DFT-r2SCAN gives MoMn2Al5 (I4/mmm) (remark: another spin order may be lower) a magnetic moment per formula unit of 5.06 μB.
r2SCANh gives Ga8In9Cu18SbO36 (P-3m1) a magnetic moment of 0.00 μB/formula unit.
r2SCAN+U gives LiMoO3 (Cc) (remark: the magnetic order is undecided) a M_tot per f.u. of 0.00 Bohr magnetons.
DFT-r2SCAN predicts that HgKC4 (P6/mmm) has a magnetic moment of 0.00 μB per formula unit.